Calculated properties

orthorhombic Ni₂YCaGe₄ (space group #38) | r2SCAN | unit-cell volume (Z = 2) 286.1 Å³